DFT results

crystal; space group; theory; principal EFG component Vzz at the Rh site [×10²¹ V/m²]
WRuRhPt; Pmmm, #47; DFT-r2SCAN; 2.71